First-principles data

r2SCAN+rVV10 predicts that Zr<sub>6</sub>TlAl<sub>6</sub>C<sub>9</sub>Sb<sub>2</sub> (P-3m1) has a cell volume of 348.2 Å³ and a number of atoms in the cell of 24.
r2SCAN+D4 predicts that ErPO<sub>4</sub> (I4<sub>1</sub>/amd) has a cell volume of 277.0 Å³ and a number of atoms in the cell of 24.
DFT-PBEsol gives Fe<sub>2</sub>PtCo<sub>4</sub>Ni<sub>2</sub> (C2/m) a cell volume (18 atoms) of 201.0 Å³.
r2SCAN+rVV10 gives vacancy-ordered double perovskite Cs2PtBr6 (Fm-3m) a cell volume (Z = 4) of 1187 Å³.